Computed values

SbSeI in #62, Te(I) center, Te doping level: 12.5% / B3LYP / calculated largest energy gap near the Fermi level: 0.954 eV / M_tot per cell: 1 μ_B / largest local spin magnetic moment μ_spin: 0.425 μ_B; vs measured: undoped SbSeI (Pnma): optical gap = 1.63 eV (optical absorption)
MgNb2Ru3 in #123 / HISS (remark: doubtful: the average over energy may be far from the value at the Fermi level itself, and can even change the other way) / density of states N(E) averaged over approximately EF ± 0.2 eV: 0.160 states/eV per atom
Sc2Pt6B in #166 / r2SCAN (remark: metallic, and in good metals electrons carry most of the heat) / Pugh's ratio B/G: 7.48 / longitudinal speed of sound: 4.04 km s⁻¹ / vt: 1.36 km s⁻¹ / mean sound velocity vm: 1.55 km s⁻¹ / θ_Debye: 186 K / minimum lattice thermal conductivity: 0.61 W/m·K
Na3Sc3MoO8 in #12 / r2SCAN+U / hole effective mass at 5 degrees from the crystallographic a direction: 29 mₑ / hole effective mass along b: 33 mₑ
Ba6In2OF in #225 / r2SCAN+rVV10 / imaginary part of the interband dielectric function at 0.5 eV: 28 / imaginary part of the interband dielectric function at 0.75 eV: 16 / imaginary part of the interband dielectric function at 1 eV: 15 / imaginary part of the interband dielectric function at 1.25 eV: 17 / imaginary part of the interband dielectric function at 1.5 eV: 15 / imaginary part of the interband dielectric function at 2 eV: 11
ZrCoSi3 in #65 / r2SCAN / avg. Im ε_inter for λ from 800 to 2500 nm: 25
GdTe3 in Cmcm, (010) surface / r2SCAN+rVV10 / surface energy γ: 0.18 J/m^2
ordered Cd1.5Zn6.5AuSe6Te3 in #1, short dopant–dopant distance / HSE06 (remark: doubtful: it includes the strain energy of another functional's geometry) / defect pairing energy (negative when pairing is favourable): -1.034 eV
NaBaAgH4 in #156 / r2SCAN / mean Bader effective charge QB of Na: 0.83 e / mean Bader effective charge QB of Ba: 1.45 e / mean Bader effective charge QB of Ag: -0.06 e / mean Bader effective charge QB of H: -0.56 e
CoRh3Bi8 in #1 / r2SCAN+rVV10 / mass density: 11.79 g cm⁻³ / decomposition energy ΔEd (compound minus competing phases): 52 meV atom⁻¹ / cohesive energy per atom: 3.69 eV per atom / N(EF): 0.20 per eV per atom
η-AuSn4 in #68, uniaxial strain ∥ [100]: +1.5% / MACE-MPA-0 (machine-learned potential) / lowest zone-center optical phonon frequency (negative if imaginary): 12.62 1/cm
ordered In0.5Ga0.25Al0.25P in #156, at 8 GPa / GFN1-xTB (tight binding) / lowest zone-center optical phonon frequency (negative if imaginary): 22.74 1/cm
Fr5TlCl6 in #12 / r2SCAN+rVV10 / ⟨V_Bader⟩(Fr): 44.6 Å³ / ⟨V_Bader⟩(Tl): 35.0 Å³ / ⟨V_Bader⟩(Cl): 38.3 Å³
ordered Cs1.5Rb0.5HfO3 in #40 / r2SCAN / incompressibility: 48 GPa
Tl2In2Se3 in #12 / r2SCAN+rVV10 / ⟨V_Bader⟩(Tl): 31.4 Å³ / ⟨V_Bader⟩(In): 24.8 Å³ / ⟨V_Bader⟩(Se): 33.8 Å³
MgCu2Zn10 in #69 / r2SCAN / ρλ along the worst axis: 13.7 ×10⁻¹⁶ Ω m²
Rh3AgZn4 in #123 / r2SCAN / DOS(EF): 0.22 per eV per atom
LiTl2RuCl6 in #164 / r2SCAN+rVV10 / conduction-band effective mass: 4.40 mₑ
V4ZnSi3 in #146 / r2SCAN / total magnetic moment per atom: 0.00 μB/atom
ScZr2TaC4 in #10 / r2SCAN / Sc-site Vzz: -0.38 ×10²¹ V/m² / Sc quadrupolar asymmetry parameter ηQ: 0.79 / magnitude of e²qQ/h at the Sc site: 2.01 MHz / Sc NQR frequency ν_NQR (highest line): 0.402 MHz / Ta-site Vzz: -8.18 ×10²¹ V/m² / Ta quadrupolar asymmetry parameter ηQ: 0.61
SrMnPtO6 in #149, T = 600 K / r2SCAN / median velocity of phonons carrying heat along the best-conducting direction: 2.0 km s⁻¹ / κ-weighted median phonon lifetime for transport along the most conductive direction: 4.1 ps
YMnCoSi2 in #119 / r2SCAN (remark: metallic, and in good metals electrons carry most of the heat) / Pugh's ratio B/G: 1.66 / longitudinal speed of sound: 6.42 km s⁻¹ / vt: 3.71 km s⁻¹ / mean sound velocity vm: 4.12 km s⁻¹ / θ_Debye: 493 K / minimum lattice thermal conductivity: 1.2 W/m·K
BaVI4 in #10 / r2SCAN+D3(BJ) (remark: doubtful) / conduction-band effective mass: 1.19 mₑ
SbO2F in #9, Cl(O) center, Wyck. 4a, frac. coords. 0.07 0.08 0.75 / HSE06 (remark: further charges may be stable) / E(1+/0) - E_VBM: 3.18 eV / E_CBM - E(1+/0): 0.05 eV